{"compound": "Mn2AlSi", "space_group": "P4/mmm", "method": "HSE06 hybrid DFT", "density of electronic states g(E) within roughly 0.2 eV on either side of the Fermi level [states/eV per atom]": 0.292, "spin polarisation of the electronic states near the Fermi level [%]": -76.51, "elastic stiffness c44 [GPa]": 59.00}
{"compound": "HfTiTa2Si4", "space_group": "Pmmm", "method": "DFT (PBEsol)", "density of electronic states g(E) within roughly 0.2 eV on either side of the Fermi level [states/eV per atom]": 0.508}
{"compound": "NbW5Mo", "space_group": "Fmm2", "method": "DFT (PBEsol)", "density of electronic states g(E) within roughly 0.2 eV on either side of the Fermi level [states/eV per atom]": 0.426}
{"compound": "Ca2Pd2Zn", "space_group": "Immm, #71", "system": "+1.8% shear strain between [010] and [100]", "method": "BLYP", "density of electronic states g(E) within roughly 0.2 eV on either side of the Fermi level [states/eV per atom]": 0.413, "strain energy E_s [meV per atom]": 0.707, "shear stress component [GPa]": 0.569}
{"compound": "RbMoTeO6", "space_group": "P312, #149", "system": "+1% uniaxial strain along [0001], other dimensions held", "method": "DFT (PBEsol)", "density of electronic states g(E) within roughly 0.2 eV on either side of the Fermi level [states/eV per atom]": 0.194, "strain energy E_s [meV per atom]": 0.175, "σ (uniaxial, tension positive) [GPa]": 0.319}
{"compound": "antiperovskite Sc3InN", "system": "-1.2% uniaxial strain along [110]", "method": "r²SCAN+SOC", "density of electronic states g(E) within roughly 0.2 eV on either side of the Fermi level [states/eV per atom]": 0.470, "strain energy E_s [meV per atom]": 1.717, "σ (uniaxial, tension positive) [GPa]": -2.648}
{"compound": "ZnIn2O2Se2", "space_group": "C2, #5", "method": "PBEsol+U", "density of electronic states g(E) within roughly 0.2 eV on either side of the Fermi level [states/eV per atom]": 0.077}
{"compound": "Ca2CoNiIn4", "space_group": "Amm2, #38", "method": "DFT-LDA", "density of electronic states g(E) within roughly 0.2 eV on either side of the Fermi level [states/eV per atom]": 0.674}
{"compound": "Ti4MoAl3", "space_group": "I4/mmm, #139", "method": "OFR2", "density of electronic states g(E) within roughly 0.2 eV on either side of the Fermi level [states/eV per atom]": 0.824}
{"compound": "Nb2MnIn", "space_group": "P4/mmm, #123", "system": "-1% biaxial strain in the (001) plane", "method": "r2SCAN meta-GGA", "density of electronic states g(E) within roughly 0.2 eV on either side of the Fermi level [states/eV per atom]": 0.670, "average Fermi velocity [10⁵ m/s]": 4.000, "strain energy E_s [meV per atom]": 3.864, "mean in-plane stress σ_∥ (positive = tensile) [GPa]": -3.571}
{"compound": "IrRh2Zn(100) surface", "space_group": "I-4m2, #119", "system": "3.8 Å film", "method": "DFT (PBEsol)", "density of electronic states g(E) within roughly 0.2 eV on either side of the Fermi level [states/eV per atom]": 1.186}
{"compound": "Ti2RhAl2", "space_group": "R3m", "method": "EV93", "density of electronic states g(E) within roughly 0.2 eV on either side of the Fermi level [states/eV per atom]": 0.872}
{"compound": "Ti4Nb3(110) surface", "space_group": "I4/mmm, #139", "system": "11.5 Å film", "method": "DFT (PBEsol)", "density of electronic states g(E) within roughly 0.2 eV on either side of the Fermi level [states/eV per atom]": 1.634}
{"compound": "BaCuSn", "space_group": "P4/nmm, #129", "method": "DFT-LDA", "density of electronic states g(E) within roughly 0.2 eV on either side of the Fermi level [states/eV per atom]": 0.598}
{"compound": "RuRh4Ni5", "space_group": "P3m1, #156", "system": "+2.25% biaxial strain in the (0001) plane, other dimensions held", "method": "r2SCAN meta-GGA", "density of electronic states g(E) within roughly 0.2 eV on either side of the Fermi level [states/eV per atom]": 1.342, "spin polarisation of the electronic states near the Fermi level [%]": -35.21, "maximum spin magnetic moment on a single atom [μB]": 1.035, "mean in-plane stress σ_∥ (positive = tensile) [GPa]": 10.94}
{"compound": "MgTi3Ru4", "space_group": "R-3m, #166", "system": "-1% biaxial strain in the (0001) plane", "method": "DFT-LDA", "density of electronic states g(E) within roughly 0.2 eV on either side of the Fermi level [states/eV per atom]": 0.690}
{"compound": "BeHgCuSe3", "space_group": "Imm2, #44", "system": "on the lattice of BeHgCuS3", "method": "r2SCAN meta-GGA", "density of electronic states g(E) within roughly 0.2 eV on either side of the Fermi level [states/eV per atom]": 0.292}
{"compound": "PtPd2", "space_group": "P-3m1, #164", "system": "+1% biaxial strain in the (0001) plane", "method": "r2SCAN meta-GGA", "density of electronic states g(E) within roughly 0.2 eV on either side of the Fermi level [states/eV per atom]": 1.876, "average Fermi velocity [10⁵ m/s]": 3.051, "strain energy E_s [meV per atom]": 2.972, "mean in-plane stress σ_∥ (positive = tensile) [GPa]": 2.991}
{"compound": "Hf2GaN", "space_group": "R3m, #160", "system": "at 7.5 GPa", "method": "r2SCAN meta-GGA", "density of electronic states g(E) within roughly 0.2 eV on either side of the Fermi level [states/eV per atom]": 0.314, "average Fermi velocity [10⁵ m/s]": 5.643, "free-carrier plasma energy averaged over all directions [eV]": 4.479, "intraband plasma frequency ω_p (E ∥ ab) [eV]": 4.917, "unscreened plasma frequency along c [eV]": 3.442, "direction-averaged ρλ [10⁻¹⁶ Ω m²]": 15.42}
{"compound": "Co7Ni2Cu", "space_group": "P3m1, #156", "method": "DFT (PBEsol)", "density of electronic states g(E) within roughly 0.2 eV on either side of the Fermi level [states/eV per atom]": 0.869, "spin polarisation of the electronic states near the Fermi level [%]": -63.47, "maximum spin magnetic moment on a single atom [μB]": 1.589}
{"compound": "ZnInGe3", "space_group": "Cm, #8", "method": "OFR2", "remark": "doubtful", "density of electronic states g(E) within roughly 0.2 eV on either side of the Fermi level [states/eV per atom]": 0.269}
{"compound": "Ti3Pb", "space_group": "P63/mmc, #194", "method": "DFT (PBEsol)", "density of electronic states g(E) within roughly 0.2 eV on either side of the Fermi level [states/eV per atom]": 1.169}
{"compound": "CoRh2Pt", "space_group": "I-4m2, #119", "method": "AM05", "density of electronic states g(E) within roughly 0.2 eV on either side of the Fermi level [states/eV per atom]": 1.464, "average Fermi velocity [10⁵ m/s]": 2.934, "spin polarisation of the electronic states near the Fermi level [%]": -17.86, "maximum spin magnetic moment on a single atom [μB]": 1.836}
{"compound": "Ta2PtAl3", "space_group": "R-3m, #166", "method": "r²SCAN-L", "density of electronic states g(E) within roughly 0.2 eV on either side of the Fermi level [states/eV per atom]": 0.428}
{"compound": "TiRu4NiAl2", "space_group": "R-3m, #166", "method": "OFR2", "density of electronic states g(E) within roughly 0.2 eV on either side of the Fermi level [states/eV per atom]": 0.642}
{"compound": "ScRhPt2", "space_group": "P4/mmm, #123", "method": "DFT (PBEsol)", "density of electronic states g(E) within roughly 0.2 eV on either side of the Fermi level [states/eV per atom]": 0.808, "average Fermi velocity [10⁵ m/s]": 4.346}
{"compound": "Sr2RuFeO6", "space_group": "C2/m", "method": "DFT (PBEsol)", "density of electronic states g(E) within roughly 0.2 eV on either side of the Fermi level [states/eV per atom]": 0.482, "spin polarisation of the electronic states near the Fermi level [%]": 27.46, "maximum spin magnetic moment on a single atom [μB]": 2.792}
{"compound": "Fe2Al3", "space_group": "I4/mmm", "method": "r²SCAN+rVV10", "remark": "doubtful", "density of electronic states g(E) within roughly 0.2 eV on either side of the Fermi level [states/eV per atom]": 0.832}
{"compound": "In3AlN2As2", "space_group": "Cm, #8", "system": "on the lattice of Ga3AlN2As2", "method": "HSE06 hybrid DFT", "density of electronic states g(E) within roughly 0.2 eV on either side of the Fermi level [states/eV per atom]": 0.187}
{"compound": "V3Te4Se2", "space_group": "P3m1", "method": "HSE06+D3(BJ)", "density of electronic states g(E) within roughly 0.2 eV on either side of the Fermi level [states/eV per atom]": 0.123, "spin polarisation of the electronic states near the Fermi level [%]": 40.80, "maximum spin magnetic moment on a single atom [μB]": 1.379}
{"compound": "Co8Sn(100) surface", "space_group": "I4/mmm, #139", "system": "11.3 Å film", "method": "HSE06 hybrid DFT", "remark": "doubtful: the run may have ended in a false, metastable or unconverged electronic or spin state", "density of electronic states g(E) within roughly 0.2 eV on either side of the Fermi level [states/eV per atom]": 0.230, "spin polarisation of the electronic states near the Fermi level [%]": -3.17, "maximum spin magnetic moment on a single atom [μB]": 2.222}
{"compound": "Pt2PdB", "space_group": "Cmcm, #63", "method": "vdW-DF2", "density of electronic states g(E) within roughly 0.2 eV on either side of the Fermi level [states/eV per atom]": 0.450}